DFT results

We ran PBE+U on Bi3CrNbO9 (P21) and found that its largest single-site spin moment (m_max) is 2.180 Bohr magnetons. We ran r2SCAN+D3(BJ) on a nanosheet of WMo4S5Se5 (Cm) (1 layer thick) and found that its cleaving energy is 0.43 J m⁻². When Ti2IrCu (Cmcm) is calculated with r²SCAN, the ωp is 3.23 eV, the Fermi-surface rms average of vF is 3.21 ×10⁵ m/s, the interconnect figure of merit ρλ is 16.1 ×10⁻¹⁶ Ω m², the lowest plasma frequency ωp is 2.80 eV, the plasma frequency along the direction where it is highest is 3.51 eV and the ρ × λ (best axis) is 14.3 ×10⁻¹⁶ Ω m². We ran r2SCAN with spin–orbit coupling on Ca2Sb2S5 (P21/c) and found that its intrinsic σ/τ at 900 K is 0.00035 ×10¹⁸ per Ω m s. We ran HSE on Cd_{Ga}–V_{Ga} in hexagonal GaN (remark: Cd_Ga–v_Ga(0) can rearrange into a lower defect; the host may rearrange around Cd_Ga–v_Ga(0); Cd_Ga–v_Ga can rearrange into a lower defect) and found that its (0/−2) CTL above the VBM is 1.72 eV and its (0/−2) CTL below the CBM is 1.48 eV. When BaGd2O4 (Pnma) is calculated with HSE, the calculated energy band gap is 4.68 eV. We ran r2SCAN with HSE06 band edges on V_{O} in In6WO12 (R-3) (18f site at (0.02, 0.18, 0.88), most favorable growth conditions for the defect) (remark: further charges may be stable) and found that its defect formation enthalpy with the Fermi energy at midgap is -0.88 eV. We ran r2SCAN+rVV10 on CsSrPuBr6 (P-31c) and found that its atomic volume is 42.3 A^3/atom. We ran rev-vdW-DF2 on YMnPb (P63/mmc) (keeping the ScMnPb lattice) and found that its net magnetization is 0.93 μB/atom. When La2PBr2 (P-3m1) is calculated with MACE-MPA-0 (machine-learned potential) (remark: doubtful: it includes the strain energy of another functional's geometry), the formation energy is -1.96 eV per atom. We ran r²SCAN on CuTi2O2(PO4)2 (P21/c) (temp. 600 K) and found that its ω at 50% κph accumulation is 74 cm^-1 and its ω at 90% κph accumulation is 417 cm^-1. When Cs2TiO(P2O7) (P212121) is calculated with HSE, the calculated energy band gap is 5.56 eV. When Ca2In (Cmcm) (under 4.5 GPa pressure) is calculated with HSE (remark: doubtful: the cell's symmetry or starting geometry may have kept it from a lower structure), the density of electronic states g(E) within roughly 0.2 eV on either side of the Fermi level is 0.492 states/eV per atom. When PdAg7 (Fm-3m) is calculated with r²SCAN, the highest phonon energy ħω_max is 22 meV. We ran r2SCAN with spin–orbit coupling on p-type transport in Heusler Ru2TiSn (remark: The undoped crystal's own electrons and holes change the coefficient by 10 μV/K or more up to 10¹⁹ per cm³ at 300 K, up to 10¹⁹ at 600 K and up to 10²⁰ at 900 K, and the second set's often at heavier doping and lower temperature too. Those values hang on the gap, and on giving electrons and holes the same relaxation time. HSE06 gives these bands a gap of 0.66 eV) and found that its maximum PF/τ at 900 K with a Seebeck coefficient of at least 100 μV/K in magnitude is 23 ×10¹⁰ W/(m K² s). We ran r²SCAN on Hf4BiAsP2 (P-6m2) and found that its ε2 at 0.5 eV excluding the intraband (Drude) term is 60, its ε2 at 0.75 eV excluding the intraband (Drude) term is 44, its ε2 at 1 eV excluding the intraband (Drude) term is 35, its ε2 at 1.25 eV excluding the intraband (Drude) term is 30, its ε2 at 1.5 eV excluding the intraband (Drude) term is 25 and its ε2 at 2 eV excluding the intraband (Drude) term is 15.